Calculated properties

compound & space group & case & functional & result \\
\hline
Zr4CoIr & I422 & - & PBEsol+DMFT & Sommerfeld coefficient γ 18.708 mJ/(mol K²) \\
Sr2Mg5Au3 & Cmc21 & - & DFT (r2SCAN) & energy above the hull (EAH) 55 meV atom⁻¹; E_coh 2.75 eV/atom; electronic DOS g(EF) 0.52 per eV per atom; bare Sommerfeld coefficient 12.1 mJ/(mol K²); volumetric mass density 6.12 g/cm3; energy of formation including the spin-orbit interaction -0.525 eV/atom \\
Sc6O2N & R-3 & - & DFT (r2SCAN) & energy above the hull (EAH) 101 meV atom⁻¹; E_coh 5.69 eV/atom; electronic DOS g(EF) 0.43 per eV per atom; bare Sommerfeld coefficient 9.18 mJ/(mol K²); volumetric mass density 3.68 g/cm3 \\
NbVMn4 & F-43m & double counting: fixed, bands: r2scan, kelvin: 600 & r2SCAN+DMFT at 600 K with a fixed double counting & share of the density of states projected onto magnetic ions at the poorer gap edge in dynamical mean-field theory (0 if there is no gap or a wide band sets it) 0.00 %; electronic heat capacity coefficient by DMFT 44.4 mJ/(mol K²) \\
MgHfPd2 & Fm-3m & biaxially strained by +3% in the (111) plane & PBEsol+DMFT & Sommerfeld coefficient γ 5.620 mJ/(mol K²) \\
Y4RuIn2 & C2/m & - & DFT (r2SCAN) & energy above the hull (EAH) 48 meV atom⁻¹; E_coh 4.42 eV/atom; electronic DOS g(EF) 0.79 per eV per atom; bare Sommerfeld coefficient 12.95 mJ/(mol K²); volumetric mass density 6.06 g/cm3 \\
Tl2GeAs2Te6 & P-3 & - & r2SCAN+rVV10 & energy above the hull (EAH) 77 meV atom⁻¹; E_coh 2.78 eV/atom; electronic DOS g(EF) 0.09 per eV per atom; bare Sommerfeld coefficient 2.3 mJ/(mol K²); volumetric mass density 6.52 g/cm3; energy of formation including the spin-orbit interaction -0.041 eV/atom \\
KPtNpS3 & Cmcm & - & DFT (r2SCAN) & energy above the hull (EAH) 120 meV atom⁻¹; E_coh 4.68 eV/atom; electronic DOS g(EF) 0.31 per eV per atom; bare Sommerfeld coefficient 4.32 mJ/(mol K²); volumetric mass density 6.59 g/cm3; energy of formation including the spin-orbit interaction -1.369 eV/atom \\
Zr2Au3Zn5 & Cmc21 & - & DFT (r2SCAN) & energy above the hull (EAH) 28 meV atom⁻¹; E_coh 3.27 eV/atom; electronic DOS g(EF) 0.41 per eV per atom; bare Sommerfeld coefficient 9.8 mJ/(mol K²); volumetric mass density 10.69 g/cm3; energy of formation including the spin-orbit interaction -0.391 eV/atom \\
V4Si2N & Pbam & - & DFT (r2SCAN) & energy above the hull (EAH) 74 meV atom⁻¹; E_coh 5.48 eV/atom; electronic DOS g(EF) 0.59 per eV per atom; bare Sommerfeld coefficient 9.66 mJ/(mol K²); volumetric mass density 5.42 g/cm3 \\
BiSeO & I4/mmm & - & DFT-PBEsol & frequency of the lowest Γ-point optical mode (negative values denote imaginary frequencies) 53.10 cm⁻¹; average linear CTE at room temperature 13.46 10⁻⁶/K; in-plane (⊥ c) coefficient of linear thermal expansion at room temperature 15.05 10⁻⁶/K; linear thermal expansivity along c at room temperature 10.27 10⁻⁶/K; macroscopic Grüneisen parameter at room temperature 1.647; constant-pressure heat capacity at room temperature 70.08 J/(mol K) \\
Rh2ZnSi & P4/mmm & - & PBEsol+DMFT & Sommerfeld coefficient γ 3.408 mJ/(mol K²) \\